* Ba2Pd4Ga3Ge (space group P-4m2): r2SCAN lightness in the CIE L*a*b* color space 85, CIE 1976 a* coordinate -4, colour coordinate b* 15, CIELAB chroma 16
* lanthanum rhodium antimonide LaRhSb (space group I4_1md, No. 109): r²SCAN+rVV10 lightness in the CIE L*a*b* color space 74, CIE 1976 a* coordinate 5, colour coordinate b* 8, CIELAB chroma 10